In3Ga12Sn in P4/mmm, #123 / r2SCAN / ΔE_hull: 149 meV atom⁻¹ / cohesive energy per atom: 2.63 eV atom⁻¹ / N(E_F): 0.40 per eV per atom / bare electronic specific heat coefficient γ: 15.0 mJ/(mol K²) / ρ_calc: 6.59 g/cm3 / formation energy E_f calculated with spin–orbit coupling (SOC): 0.150 eV atom⁻¹
TmAgSi in P-62m / r2SCAN / ΔE_hull: 0.0 meV atom⁻¹ / N(E_F): 0.13 per eV per atom / bare electronic specific heat coefficient γ: 0.90 mJ/(mol K²) / ρ_calc: 8.79 g/cm3
V5Mn6Ge in Cmmm, #65 / PBEsol+DMFT / Sommerfeld constant: 42.11 mJ/(mol K²)
LiMg2Al2PTe4 in P21, #4 / a learned potential, harmonic, on a structure that the potential relaxed and DFT didn't / MLIP ratio of the top to the bottom of the first phonon gap (1 if gapless): 1.15 / vibrational zero-point energy calculated with a machine learning force field: 38.1 meV atom⁻¹ / MLIP vibrational entropy S_vib at 298 K: 327 J/(mol K)
LaTiGe3 in P63/mmc, #194 / r2SCAN / S_vib(50 K): 15.0 J/(mol K) / S_vib(100 K): 54.5 J/(mol K) / S_vib(200 K): 121.5 J/(mol K) / S_vib(298 K): 167.0 J/(mol K) / S_vib(600 K): 251.5 J/(mol K) / S_vib(1000 K): 314.5 J/(mol K)
Mn5CrO12 in C2/m / r2SCAN+U+rVV10 / S_vib(50 K): 11 J/(mol K) / S_vib(100 K): 43 J/(mol K) / S_vib(200 K): 140 J/(mol K) / S_vib(298 K): 245 J/(mol K) / S_vib(600 K): 499 J/(mol K) / S_vib(1000 K): 715 J/(mol K)
Ir4ZnB3 in Pmmm, #47 / r2SCAN / ΔE_hull: 3 meV atom⁻¹ / cohesive energy per atom: 6.37 eV atom⁻¹ / N(E_F): 0.27 per eV per atom / bare electronic specific heat coefficient γ: 5.12 mJ/(mol K²) / ρ_calc: 15.66 g/cm3 / formation energy E_f calculated with spin–orbit coupling (SOC): -0.276 eV atom⁻¹
AcAg2F6 in C2/m, #12 / r2SCAN / ΔE_hull: 66 meV atom⁻¹ / cohesive energy per atom: 4.29 eV atom⁻¹ / N(E_F): 0.32 per eV per atom / bare electronic specific heat coefficient γ: 6.84 mJ/(mol K²) / ρ_calc: 6.56 g/cm3 / formation energy E_f calculated with spin–orbit coupling (SOC): -2.670 eV atom⁻¹
CuAuAl2S4 in I-42m, #121 / r2SCAN / S_vib(50 K): 53.6 J/(mol K) / S_vib(100 K): 104.0 J/(mol K) / S_vib(200 K): 190.4 J/(mol K) / S_vib(298 K): 256.0 J/(mol K) / S_vib(600 K): 386.4 J/(mol K) / S_vib(1000 K): 485.6 J/(mol K)
corundum-type Mg4Ta2O9 in P-3c1, #165 / r2SCAN, quasi-harmonic to first order, at constant pressure, with the electrons' part, if any / constant-pressure heat capacity C_p at room temperature computed with the r2SCAN functional: 280 J/(mol K)
Pd8SnTe2 in Cm / r2SCAN / ΔE_hull: 32 meV atom⁻¹ / cohesive energy per atom: 4.03 eV atom⁻¹ / N(E_F): 0.35 per eV per atom / bare electronic specific heat coefficient γ: 9.1 mJ/(mol K²) / ρ_calc: 10.71 g/cm3 / formation energy E_f calculated with spin–orbit coupling (SOC): -0.332 eV atom⁻¹
Cr8GaGe3C4 in P-6m2, #187, double counting: fixed, bands: pbesol, kelvin: 600 / PBEsol+DMFT at 600 K with a fixed double counting / minimum of the magnetic-ion character at the VBM and at the CBM (DMFT, 0 if gapless or if the gap is set by a wide band): 0.00 % / electronic heat capacity coefficient by DMFT: 64 mJ/(mol K²)
C14 Be2V in P63/mmc / PBEsol+DMFT / Sommerfeld constant: 6.549 mJ/(mol K²)
Ti4SiN3 in P63/mmc, element: Si / r2SCAN, harmonic, at constant volume / harmonic heat capacity at 298 K by r2SCAN: 152.0 J/(mol K)
Zr3FeAl3Sn2 in P-62m, #189 / r2SCAN / ΔE_hull: 94 meV atom⁻¹ / cohesive energy per atom: 4.78 eV atom⁻¹ / N(E_F): 0.44 per eV per atom / bare electronic specific heat coefficient γ: 9.27 mJ/(mol K²) / ρ_calc: 6.28 g/cm3 / formation energy E_f calculated with spin–orbit coupling (SOC): -0.441 eV atom⁻¹
NbCo2 in P63/mmc, #194, -1% uniaxial strain along [0001] / PBEsol+DMFT / Sommerfeld constant: 16.380 mJ/(mol K²); vs observed: unstrained NbCo2 (MgCu2 type, Fd-3m): Sommerfeld coefficient = 18.9 mJ/(mol K²)
Sc4N2S3 in C2/m, #12 / r2SCAN / heat capacity at constant volume (50 K): 22.5 J/(mol K) / heat capacity at constant volume (100 K): 81.0 J/(mol K) / heat capacity at constant volume (200 K): 154.8 J/(mol K) / heat capacity at constant volume (298 K): 185.4 J/(mol K) / heat capacity at constant volume (600 K): 213.3 J/(mol K) / heat capacity at constant volume (1000 K): 220.5 J/(mol K)
HfMn6GaGe5 in P6mm, #183 / r2SCAN / ΔE_hull: 30 meV atom⁻¹ / cohesive energy per atom: 3.94 eV atom⁻¹ / N(E_F): 0.31 per eV per atom / bare electronic specific heat coefficient γ: 9.6 mJ/(mol K²) / ρ_calc: 8.51 g/cm3 / formation energy E_f calculated with spin–orbit coupling (SOC): -0.247 eV atom⁻¹
Ti3Ni3Rh in P63/m, #176 / r2SCAN / ΔE_hull: 90 meV atom⁻¹ / cohesive energy per atom: 5.24 eV atom⁻¹ / N(E_F): 0.76 per eV per atom / bare electronic specific heat coefficient γ: 12.46 mJ/(mol K²) / ρ_calc: 7.55 g/cm3
MgCuAl3 in P21/m, #11 / r2SCAN / ΔE_hull: 75 meV atom⁻¹ / cohesive energy per atom: 3.36 eV atom⁻¹ / N(E_F): 0.31 per eV per atom / bare electronic specific heat coefficient γ: 3.65 mJ/(mol K²) / ρ_calc: 3.50 g/cm3
Zn28In9Ga5.9Sn2.3O54.9 glass / r2SCAN+rVV10 (remark: a learned potential made the glass) / phonon entropy S_ph (T = 300 K): 2.72 k_B per atom / phonon zero-point energy: 60.4 meV atom⁻¹
AsTe3 in Cmmm, #65 / r2SCAN+rVV10 / ΔE_hull: 112 meV atom⁻¹ / cohesive energy per atom: 2.54 eV atom⁻¹ / N(E_F): 0.53 per eV per atom / bare electronic specific heat coefficient γ: 5.00 mJ/(mol K²) / ρ_calc: 6.66 g/cm3 / formation energy E_f calculated with spin–orbit coupling (SOC): 0.106 eV atom⁻¹
Fe8Si in I4/mmm, #139 / PBEsol+DMFT / Sommerfeld constant: 61.056 mJ/(mol K²)
Sc8CoGa3 in P63mc / r2SCAN / ΔE_hull: 0.0 meV atom⁻¹ / cohesive energy per atom: 4.29 eV atom⁻¹ / N(E_F): 0.13 per eV per atom / bare electronic specific heat coefficient γ: 3.7 mJ/(mol K²) / ρ_calc: 4.34 g/cm3
GdRu2B2 in Fddd, #70 / r2SCAN / S_vib(50 K): 13.5 J/(mol K) / S_vib(100 K): 41.5 J/(mol K) / S_vib(200 K): 89.5 J/(mol K) / S_vib(298 K): 126.5 J/(mol K) / S_vib(600 K): 203.5 J/(mol K) / S_vib(1000 K): 264.5 J/(mol K)
Sr2PtAl in R3m, #160 / r2SCAN+rVV10 / ΔE_hull: 28 meV atom⁻¹ / cohesive energy per atom: 4.11 eV atom⁻¹ / N(E_F): 0.79 per eV per atom / bare electronic specific heat coefficient γ: 7.44 mJ/(mol K²) / ρ_calc: 4.92 g/cm3 / formation energy E_f calculated with spin–orbit coupling (SOC): -0.659 eV atom⁻¹
La4RuIr in Cmmm, #65 / r2SCAN / ΔE_hull: 18 meV atom⁻¹ / cohesive energy per atom: 5.34 eV atom⁻¹ / N(E_F): 0.65 per eV per atom / bare electronic specific heat coefficient γ: 9.24 mJ/(mol K²) / ρ_calc: 7.14 g/cm3 / formation energy E_f calculated with spin–orbit coupling (SOC): -0.467 eV atom⁻¹
Mg4In4Ga in I4/mmm, #139 / r2SCAN / ΔE_hull: 70 meV atom⁻¹ / cohesive energy per atom: 2.21 eV atom⁻¹ / N(E_F): 0.34 per eV per atom / bare electronic specific heat coefficient γ: 7.11 mJ/(mol K²) / ρ_calc: 5.11 g/cm3
SrCoAl6 in P4/mmm, #123 / r2SCAN / ΔE_hull: 129 meV atom⁻¹ / cohesive energy per atom: 3.75 eV atom⁻¹ / N(E_F): 0.40 per eV per atom / bare electronic specific heat coefficient γ: 7.52 mJ/(mol K²) / ρ_calc: 3.39 g/cm3
GeV4Se4S4 in F-43m, #216 / r2SCAN / ΔE_hull: 74 meV atom⁻¹ / cohesive energy per atom: 4.32 eV atom⁻¹ / N(E_F): 0.39 per eV per atom / bare electronic specific heat coefficient γ: 12.0 mJ/(mol K²) / ρ_calc: 4.72 g/cm3
La4Ir2Sn in Cmcm, #63 / r2SCAN / ΔE_hull: 43 meV atom⁻¹ / cohesive energy per atom: 5.54 eV atom⁻¹ / N(E_F): 0.75 per eV per atom / bare electronic specific heat coefficient γ: 12.39 mJ/(mol K²) / ρ_calc: 8.22 g/cm3 / formation energy E_f calculated with spin–orbit coupling (SOC): -0.766 eV atom⁻¹
ReNi2 in Cmcm / PBEsol+DMFT / Sommerfeld constant: 5.283 mJ/(mol K²)